Simulation summary

DFT-r2SCAN gives Ba3Pt7Ga2 [C2/m] a volume of the conventional unit cell of 489.8 Å³ and a number of formula units Z of 2.